First-principles data

BSE on r2SCAN run on Ba2TiOF6 (Cc), element: O finished: depth of the O K edge's first peak under the conduction band by the Bethe-Salpeter equation = 4.3 eV, linear dichroism of the O K edge = 4.22 Mb